DFT results

MgHfCu₄ (F-43m) / DFT (LDA) / density of states N(E) averaged over approximately E_F ± 0.4 eV 0.422 states/eV per atom
LaPdPtIn (R3m) / DFT (r2SCAN) / worst-axis resistivity scaling figure of merit ρ_0 × λ 23.4 ×10⁻¹⁶ Ω m²
NiRuGaAl (F-43m) / DFT (r2SCAN) / unscreened intraband plasma energy 4.94 eV / lowest plasmon energy 19.97 eV / total solar absorptance of an opaque surface 45 % / visible light transmission (VLT) through a 10 nm film 29 % / mean imaginary part of the interband dielectric function from 800 to 2500 nm 26
NaTlAl2Cl8 (R-3) / r2SCAN+rVV10 / volume 26 Å3/atom
C₁₀H₁₀Br₂HgN₆O₂ (P-1) / r2SCAN+rVV10 / formation energy from the elements -0.2 eV/atom
ZnSnAs₂(110)/ZnSe(110) heterointerface / r2SCAN+rVV10 with dielectric-dependent hybrid r2SCAN band edges (remark: not checked against measurements) / valence band discontinuity ΔE_v (positive if higher in ZnSnAs₂) 1.23 eV / conduction band discontinuity ΔE_c (positive if higher in ZnSnAs₂) -0.90 eV
Hf₃Zr₂Si₄ (P2₁/c) / DFT (r2SCAN) / bulk elastic modulus 149 GPa
NaGaSnO₄ (I-4) / DD-PBE0 / calculated direct band gap 5.347 eV
Ba6Si2Bi (Immm) / DFT (r2SCAN) / saturation magnetic polarisation J_s 0.024 T / DOS spin polarization at E_F -52 %
chalcopyrite GaAlAs2 (I-42d), interstitial Al / r2SCAN with HSE06 band edges (remark: further charges may be stable) / (+/0) level relative to the valence band maximum 2.05 eV / (+/0) level's depth below the conduction band minimum 0.02 eV
CsKPdH₄ (I-4m2) / DFT (r2SCAN) / E_above_hull 26 meV/atom / crystal binding energy relative to isolated atoms 2.47 eV/atom / ρ 3.02 g/cc
CsDyMo₂O₈ (P2/c), for T = 300 K / DFT (r2SCAN) / lattice thermal conductivity (κ_l) along [100] 0.51 W m⁻¹ K⁻¹ / κ_lat (b axis) 1.2 W m⁻¹ K⁻¹ / κ_lat (c axis) 1.7 W m⁻¹ K⁻¹
Mn2PdNi9 (P4/mmm) / TM (remark: doubtful: it includes the strain energy of another functional's geometry) / formation energy from the elements -0.1 eV/atom
YAM (Y₄Al₂O₉), (001) face, outermost layer half a plane of O, subsurface O, Y, Y, O, O, Al, AlO₃, Y, Y, O, O, O, O, Y, Y, AlO₃, Al, O, O, Y, Y, O and 2 O / DFT (r2SCAN) / calculated electronic band gap of the surface 3.62 eV
Ca₂IrGa (R3m) / r2SCAN+rVV10 / principal EFG component V_zz at the Ga site 13.4 ×10²¹ V/m² / EFG asymmetry parameter η at the Ga site 0.00 / unsigned quadrupole coupling constant (QCC) of Ga 55.6 MHz / highest-frequency Ga NQR line 27.8 MHz
LaNpO2Te (Cmcm) / DFT (r2SCAN) / volume 22 Å3/atom
Nb₂Ru₃Sn₂ (R3m), for T = 300 K / DFT (r2SCAN) / cutoff frequency for 50% of the phonon heat transport in 100 nm grains 93 1/cm / cutoff frequency for 90% of the phonon heat transport in 100 nm grains 189 1/cm
TiCoSi (P2₁/m) / DFT (r2SCAN) / magnetization M 0.0 μB per atom
La₂PdZn₇ (P-4m2) / DFT (r2SCAN) / C11 118 GPa / C12 49.3 GPa / C13 71.8 GPa / C33 94.1 GPa / C44 21.3 GPa / C66 15.3 GPa
Zr₅Rh₄Cu (P4/mmm) / DFT (r2SCAN) / Zr 4d PDOS at E_F (states/eV/Zr atom) 0.96 / Rh 4d PDOS at E_F (states/eV/Rh atom) 0.59 / Cu 3d PDOS at E_F (states/eV/Cu atom) 0.24
BaRhSi₃ (I4mm) / r2SCAN+SOC / density of states N(E) averaged over approximately E_F ± 0.2 eV 0.367 states/eV per atom
Cd₄OF₆ (P4₂/nmc), for T = 300 K / DFT (r2SCAN) / cutoff frequency for 50% of the phonon heat transport in 100 nm grains 53 1/cm / cutoff frequency for 90% of the phonon heat transport in 100 nm grains 154 1/cm
Ca₁₂Zn₆Al (Im-3) / DFT (r2SCAN) / bulk elastic modulus 28 GPa
ZnBi₂PbO₆ (R3) / evGW0@r2SCAN / calculated band gap 2.5 eV